[DFT-r2SCAN] Y2GeS (I41/amd, #141): bulk elastic modulus = 79 GPa
[DFT-r2SCAN] iridarsenite (iridium diarsenide): bulk elastic modulus = 169 GPa
[r2SCAN+rVV10] RbAuPo (P63/mmc): bulk elastic modulus = 30 GPa
[DFT-r2SCAN] Au3PtMg4 (P4/mmm, #123): bulk elastic modulus = 101 GPa
[PET-OMat-S (machine-learned potential)] Cr2W3 (P4/mmm, #123): bulk elastic modulus = 272 GPa
[DFT-r2SCAN] RuInO4 (P2/c, #13): bulk elastic modulus = 188 GPa
[DFT-r2SCAN] MnVP (Pnma, #62): bulk elastic modulus = 180 GPa
[PET-OMat-S (machine-learned potential)] Co2GaGe2 (P-3m1): bulk elastic modulus = 135 GPa
[DFT-PBEsol] Be2Ca3Si3 (Cmcm, #63): bulk elastic modulus = 61 GPa
[DFT-r2SCAN] GaCo2Ge (Fm-3m, #225): bulk elastic modulus = 182 GPa
[DFT-r2SCAN] Nb2LiO5 (P1, #1): bulk elastic modulus = 129 GPa
[r2SCAN+rVV10] AuLa4Se2S (P2/m, #10): bulk elastic modulus = 72 GPa
[DFT-r2SCAN] CuCo3 (R-3m, #166): bulk elastic modulus = 200 GPa
[DFT-PBEsol] Ru5NbGe4 (P4/mmm, #123): bulk elastic modulus = 246 GPa
[DFT-HSE06] CdCu2SiO4 (C2/m, #12): bulk elastic modulus = 149 GPa
[PET-OMat-S (machine-learned potential)] MnCo3 (P-6m2): bulk elastic modulus = 72 GPa
[DFT-r2SCAN] YMg2Si2 (I4/mmm): bulk elastic modulus = 73 GPa
[DFT-r2SCAN] U4Os7Be6 (Im-3m): bulk elastic modulus = 195 GPa
[DFT-r2SCAN] MoCaN2 (P63/mmc, #194): bulk elastic modulus = 235 GPa
[DFT-PBEsol] SrGa2O4 (Pnma): bulk elastic modulus = 168 GPa
[r2SCAN+rVV10] PbBr4 (lead(IV) bromide) (P21/c, #14): bulk elastic modulus = 9 GPa
[DFT-r2SCAN] In3Cu2Zr3 (P-62m, #189): bulk elastic modulus = 109 GPa
[DFT-r2SCAN] ZnPd5Sb (P4/mmm, #123): bulk elastic modulus = 152 GPa
[MACE-MPA-0 (machine-learned potential)] Hg4SeS3 (Cm): bulk elastic modulus = 45 GPa
[DFT-r2SCAN] Au2CaP4 (Fddd, #70): bulk elastic modulus = 54 GPa
[DFT-HSE06] FeMnCaSi2 (I-4m2, #119) (remark: doubtful: the cell isn't fully relaxed): bulk elastic modulus = 73 GPa
[PET-OMAD-S (machine-learned potential)] Rh4YMg (F-43m, #216): bulk elastic modulus = 165 GPa
[r2SCAN+rVV10] LaOI (lanthanum oxyiodide) (P4/nmm, #129): bulk elastic modulus = 32 GPa
[DFT-r2SCAN] InNbZr2 (P4/mmm, #123): bulk elastic modulus = 109 GPa
[DFT-r2SCAN] Sc4CP2 (Pbam, #55): bulk elastic modulus = 106 GPa
[revTPSS] zinc-blende GaP (F-43m): bulk elastic modulus = 81 GPa; vs experiment: bulk modulus 88 GPa (293 K)
[DFT-r2SCAN] Mg6ReO8 (Fm-3m): bulk elastic modulus = 143 GPa